With r²SCAN+rVV10, we obtain for CaSnPb3S5 [Imm2] a unit cell volume (20 atoms) of 505.7 Å³.

With PET-OMAD-S (machine-learned potential), we obtain for Cu2Ir4Rh [Immm, No. 71] a unit cell volume (Z = 2) of 186.0 Å³.

Calculations on Br3InK [R3, No. 146] with LDA yield a unit cell volume (hexagonal axes) of 991.1 Å³, a number of atoms in the cell of 30 and a volume per atom of 33.04 Å³.

Calculations on Co3Cu2Ni3 [P4mm, No. 99] with SevenNet-l3i5 (machine-learned potential) yield a volume of the unit cell (Z = 1) of 88.58 Å³ and a volume per atom of 11.07 Å³.

With PBE, we obtain for CsH2O4P [P2_1/m, No. 11] a conventional cell volume of 245.7 Å³ and a number of atoms in the cell of 16.

With PBEsol, we obtain for Ba2H6Zn [P-3m1, No. 164] a cell volume V (Z = 1) of 114.9 Å³ and a volume per atom of 12.77 Å³.

With r2SCAN, we obtain for Co2NaO4Zn [Imma, No. 74] a unit cell volume (Z = 4) of 300.8 Å³.

Calculations on LaMoO6Sb [P312, No. 149] with CHGNet 0.3.0 (machine-learned potential) yield a conventional cell volume (9 atoms) of 131.0 Å³.

With MACE-MPA-0 (machine-learned potential), we obtain for α-Sn a unit cell volume (8 atoms) of 286.4 Å³.

Calculations on CuSbTe2 [Amm2] with PET-MAD-S 1.6 (machine-learned potential) yield a volume of the unit cell of 203.5 Å³, a number of atoms in the cell of 8 and a volume per atom of 25.44 Å³.

Calculations on Al2Se3Te2Zn2 [P-3m1, No. 164] with vdW-DF3-opt2 yield a unit-cell volume (Z = 1) of 225.6 Å³.

With rigid-ion Morse (force field), we obtain for MgO4Zn3 [P-43m, No. 215] a conventional cell volume of 94.14 Å³, a number of formula units Z of 1 and a volume per atom of 11.77 Å³.

With r²SCAN+rVV10, we obtain for Br4GaHg [P-1, No. 2] a volume of the conventional unit cell (Z = 2) of 369.5 Å³.

With r2SCAN, we obtain for Bi2Se6SnTl2 [P-31m, No. 162] a volume of the conventional unit cell of 342.5 Å³ and a number of atoms in the cell of 11.

Calculations on AgCdCsTe2 [Pnma, No. 62] with HSE06+D3 yield a unit cell volume of 627.0 Å³ and a number of formula units Z of 4.

Calculations on SSe7Si3Sn [P1, No. 1] with r2SCAN yield a unit cell volume of 330.4 Å³, a number of formula units Z of 1 and a volume per atom of 27.53 Å³.